Formula; Space group; System; Functional; Defect formation enthalpy ΔHf [eV]
Nb₂Pt₉Au; P4/mmm; neutral interstitial H, 24-atom cell, chemical potentials of the pure elements; PBEsol; 0.44